| Formula | Space group | System | Method | Remark | Result |
|---|---|---|---|---|---|
| NiCuAl2 | P-6m2 | - | SOGGA11 | - | lowest optical phonon at the zone centre (negative if imaginary) 115.7 cm⁻¹ |
| silver pyrosilicate (Ag<sub>6</sub>Si<sub>2</sub>O<sub>7</sub>) | P2/c | - | GW (G₀W₀@r²SCAN) | - | calculated band gap 1.43 eV |
| KAgCdS<sub>2</sub> | P2/c | - | r²SCAN+rVV10 | - | energy above hull 27 meV/atom; cohesive energy 3.10 eV/atom; density 4.21 g/cm³ |
| Mg<sub>2</sub>ZnCrN<sub>4</sub> | I-42m | - | r²SCAN+SOC | The undoped crystal's own electrons and holes change the coefficient by 10 μV/K or more up to 10¹⁹ per cm³ at 900 K, and the second set's often at heavier doping and lower temperature too. Those values hang on the gap, and on giving electrons and holes the same relaxation time. r2SCAN usually makes a gap too narrow. HSE06 gives these bands a gap of 1.91 eV | undoped conductivity over relaxation time (a, 600 K) 0.00066 ×10¹⁸ per Ω m s; undoped conductivity over relaxation time (a, 900 K) 0.036 ×10¹⁸ per Ω m s; undoped conductivity over relaxation time (c, 600 K) 8.4e-05 ×10¹⁸ per Ω m s; undoped conductivity over relaxation time (c, 900 K) 0.0036 ×10¹⁸ per Ω m s |
| SrLaCo<sub>2</sub>Si<sub>2</sub> | P4mm | - | DFT-r2SCAN | - | wavelength (dip in reflectance) 430 nm; reflectance (dip in reflectance) 34 % |
| Ca<sub>4</sub>Ag<sub>3</sub>AuP<sub>4</sub> | Imm2 | - | DFT-HSE06 | - | calculated smallest direct gap 0.413 eV |
| Cs2CrOBr5 | I4mm | - | DFT-r2SCAN | - | density 4.016 g/cm³; mean distance to the nearest neighbour 2.588 Å; lattice constant a 7.533 Å; lattice constant c 10.69 Å; mean distance from the Cr site to its first shell of neighbours 1.592 Å |
| L21 Fe<sub>2</sub>NbAl | - | - | DFT-r2SCAN | - | shear modulus 148 GPa; Young's modulus 365 GPa; Poisson ratio 0.23; density 7.58 g/cm³; hydrostatic bulk modulus 227 GPa; universal anisotropy index 0.00 |
| Tl<sub>4</sub>O<sub>3</sub> | P2<sub>1</sub>/m | - | r²SCAN+rVV10 | - | bulk over shear modulus 1.91; longitudinal sound speed 2.27 km/s; transverse sound speed 1.26 km/s; mean sound speed 1.40 km/s; Debye temperature 156 K; minimum lattice thermal conductivity 0.37 W/(m K) |
| Au<sub>4</sub>Al (1 1 1) surface | P2<sub>1</sub>3 | terminated by 3 Au over 3 Au and 3 Au | DFT-r2SCAN | - | work function 4.97 eV |
| Y2SSe2 | Immm | -3% biaxial strain in the (100) plane | PBEsol on HSE06 bands+SOC | - | electron mobility at 300 K (mean over directions) 67.67 cm²/(V s); electron mobility at 300 K (in the strained plane, on average) 52.24 cm²/(V s); electron mobility at 300 K (normal to the strained plane) 98.51 cm²/(V s); hole mobility at 300 K (mean over directions) 68.03 cm²/(V s); hole mobility at 300 K (in the strained plane, on average) 57.51 cm²/(V s); hole mobility at 300 K (normal to the strained plane) 89.09 cm²/(V s) |
| MoAl<sub>2</sub>Cu | Pmmm | - | DFT-HSE06 | - | density of states within about 0.2 eV of the Fermi level 0.393 states/eV per atom; mean Fermi velocity 6.553 10⁵ m/s |
| ScTiN<sub>2</sub> | R-3m | - | DFT-r2SCAN | - | root-mean-square Fermi velocity 6.23 10⁵ m/s; plasma frequency along a 5.74 eV; plasma frequency along b 5.74 eV; plasma frequency along c 5.59 eV |
| BiInSe<sub>2</sub> | P4/mmm | - | G₀W₀@r²SCAN | - | lifetime of electrons at 2 eV by G0W0 5.1 fs; inelastic mean free path of electrons at 2 eV by G0W0 6.8 nm; inelastic mean free path of electrons at 5 eV by G0W0 1.3 nm; lifetime of holes at 2 eV by G0W0 12.2 fs; inelastic mean free path of holes at 2 eV by G0W0 6.0 nm |
| GdB<sub>2</sub> on an AlGaAs<sub>2</sub>(001) substrate | - | - | r²SCAN with HSE06 band edges | this method failed its lab check; 4f levels left out | electron barrier 1.18 eV; hole barrier 0.56 eV |
| SrAsH | P2<sub>1</sub>/m | - | DFT-PBEsol | - | mean electron effective mass 0.37 electron masses |